DFT results

Q: What does DFT (r2SCAN) give for CdHg₂SeTe₂ (P3m1)?
A: The unit-cell volume is 200.9 Å³, the number of formula units Z is 1 and the volume per atom is 33.49 Å³.

Task: estimate the DFT-PBEsol result for MAX-phase Nb₂CGa.
Answer: unit-cell volume (Z = 2) 113.4 Å³ and volume per atom 14.18 Å³

Task: estimate the DFT (r2SCAN) result for La₃SnO (Pm3̄m).
Answer: unit-cell volume (5 atoms) 129.6 Å³ and volume per atom 25.92 Å³

Task: estimate the DFT (LDA) result for half-Heusler HfPtPb (F-43m).
Answer: unit-cell volume (Z = 4) 254.7 Å³

Q: What does DFT-PBEsol give for ordered W₀.₅Mo₀.₅PAs (P1)?
A: The unit-cell volume is 93.59 Å³ and the number of atoms in the cell is 6.

Q: What does DFT-PBE give for TaVRu₂ (P4/mmm)?
A: The unit-cell volume (Z = 1) is 59.21 Å³.

Task: estimate the r2SCAN+rVV10 result for InGaS2 (Pmn21).
Answer: unit-cell volume 175.8 Å³ and number of atoms in the cell 8

Task: estimate the PET-OMat-S (machine-learned potential) result for Lu₂S₂Te (Immm).
Answer: unit-cell volume 284.4 Å³ and number of atoms in the cell 10

Q: What does SevenNet-0 (machine-learned potential) give for Rb₂SiF₂Cl₄ (C2/m)?
A: The unit-cell volume is 495.5 Å³ and the number of formula units Z is 2.

Task: estimate the DFT (r2SCAN) result for SrCu₄Ga₆ (P6̄m2).
Answer: unit-cell volume (11 atoms) 178.0 Å³

Q: What does DFT-PBEsol give for YPdGa (P-62m)?
A: The unit-cell volume is 171.3 Å³ and the number of formula units Z is 3.

Q: What does PET-OMat-S (machine-learned potential) give for CaCuBi (Pnma)?
A: The unit-cell volume (Z = 4) is 292.1 Å³.

Q: What does DFT (r2SCAN) give for KMgNiF7 (C2/m)?
A: The unit-cell volume (Z = 4) is 520.4 Å³.

Task: estimate the DFT-PBEsol result for calcium disilicide (I4/mmm).
Answer: unit-cell volume (6 atoms) 116.2 Å³

Q: What does PET-OMat-S (machine-learned potential) give for Fe4Co3Mn (Im-3m)?
A: The unit-cell volume (16 atoms) is 181.4 Å³.

Task: estimate the r2SCAN+U result for CoMnO₄ (P1̄).
Answer: unit-cell volume (6 atoms) 53.52 Å³